Simulation summary

* As$_{3}$Ga$_{2}$In$_{4}$P$_{3}$ [#156]: SCAN volume of the conventional unit cell 300.5 Å³, number of atoms in the cell 12
* Rb2Ni3S4 [Fmmm]: r2SCAN+rVV10 volume of the conventional unit cell 776.9 Å³, number of atoms in the cell 36, volume per atom 21.58 Å³
* NiO [R-3m]: PET-OMat-S (machine-learned potential) volume of the conventional unit cell (hexagonal axes, Z = 3) 56.57 Å³, volume per atom 9.429 Å³
* AgPS$_{3}$ [#12]: r2SCAN+rVV10 volume of the conventional unit cell (20 atoms) 419.8 Å³, volume per atom 20.99 Å³
* calcium titanium niobium oxide (Ca$_{2}$TiNbO$_{6}$) [#123]: DFT-PBEsol volume of the conventional unit cell 120.4 Å³, number of formula units Z 1, volume per atom 12.04 Å³
* InGa2Te4 [Pm]: rev-vdW-DF2 volume of the conventional unit cell (14 atoms) 422.5 Å³
* C$_{2}$Si$_{2}$SnTi [#156]: MACE-MPA-0 (machine-learned potential) volume of the conventional unit cell (12 atoms) 185.6 Å³, volume per atom 15.46 Å³
* yttrium molybdenum oxide (Y$_{2}$MoO$_{6}$) [#136]: DFT (r2SCAN) volume of the conventional unit cell 242.6 Å³, number of atoms in the cell 18, volume per atom 13.48 Å³
* Ta-Cr-Cu compound Ta$_{2}$Cr$_{3}$Cu [#166]: DFT-PBEsol volume of the conventional unit cell (hexagonal axes, 18 atoms) 239.2 Å³
* NbMo3Co4Si4 [Pm]: DFT (r2SCAN) volume of the conventional unit cell (Z = 1) 150.8 Å³, volume per atom 12.56 Å³
* AtFeO$_{6}$Ra [#149]: r2SCAN+U volume of the conventional unit cell (9 atoms) 149.7 Å³, volume per atom 16.63 Å³
* BiO$_{16}$Sb$_{7}$Zn$_{4}$ [#1]: r2SCAN+rVV10 volume of the conventional unit cell 426.7 Å³, number of atoms in the cell 28
* magnesium vanadium oxide (MgVO$_{2}$) [#141]: r2SCAN+U volume of the conventional unit cell (16 atoms) 155.5 Å³
* gadolinium cobalt germanide (Gd$_{3}$Co$_{4}$Ge$_{13}$) [#223]: DFT (r2SCAN) volume of the conventional unit cell (40 atoms) 670.8 Å³
* cesium sodium manganese fluoride (Cs$_{2}$NaMnF$_{6}$) [#225]: PET-OMat-S (machine-learned potential) volume of the conventional unit cell (40 atoms) 699.5 Å³
* fluorite-type Al$_{2}$Pt: DFT (r2SCAN) volume of the conventional unit cell (Z = 4) 205.3 Å³
* zinc iron fluoride (ZnFe$_{4}$F$_{14}$) [#5]: r2SCAN+U volume of the conventional unit cell 552.5 Å³, number of formula units Z 2
* Ni2TiIn [Fm-3m]: BLYP volume of the conventional unit cell 240.3 Å³, number of atoms in the cell 16, volume per atom 15.02 Å³
* tungsten nitride (WN$_{2}$) [#181]: MACE-MPA-0 (machine-learned potential) volume of the conventional unit cell 192.1 Å³, number of atoms in the cell 9, volume per atom 21.34 Å³
* Ge5Se4S [Pnma]: HSE06+D3 volume of the conventional unit cell 918.4 Å³, number of formula units Z 4
* Pd5SbP [P4/mmm]: DFT (r2SCAN) volume of the conventional unit cell 110.5 Å³, number of formula units Z 1
* Au2C3SeS2 [P-1]: DFT-PBEsol volume of the conventional unit cell (16 atoms) 284.7 Å³, volume per atom 17.80 Å³
* Tl2CoVF7 [Imma]: PBE+U volume of the conventional unit cell (Z = 4) 719.0 Å³
* Pd-Al compound PdAl$_{2}$ [#225]: TPSS volume of the conventional unit cell 206.9 Å³, number of formula units Z 4
* InGa5Al2P2As6 [Fmm2]: DFT (r2SCAN) volume of the conventional unit cell 1459 Å³, number of formula units Z 4
* L10 NiPd [#123]: PET-OMat-S (machine-learned potential) volume of the conventional unit cell 26.34 Å³, number of atoms in the cell 2, volume per atom 13.17 Å³
* γ′-CFe$_{4}$ [#221]: DFT-PBEsol volume of the conventional unit cell (5 atoms) 51.40 Å³, volume per atom 10.28 Å³
* CdPo [P63mc]: DFT (r2SCAN) volume of the conventional unit cell 154.1 Å³, number of formula units Z 2, volume per atom 38.53 Å³
* Al2GeO5 [Cmcm]: rigid-ion Morse (force field) (remark: doubtful: it relaxed to a cell whose proportions differ from the given one's by over 8%) volume of the conventional unit cell 313.0 Å³, number of formula units Z 4
* ilmenite BiNaO$_{3}$: CHGNet 0.3.0 (machine-learned potential) volume of the conventional unit cell (hexagonal axes) 456.1 Å³, number of atoms in the cell 30
* SSeSn [#10]: rVV10 volume of the conventional unit cell (6 atoms) 152.1 Å³
* Bi$_{2}$O$_{2}$Se [#139]: PET-OMat-S (machine-learned potential) volume of the conventional unit cell (Z = 2) 190.6 Å³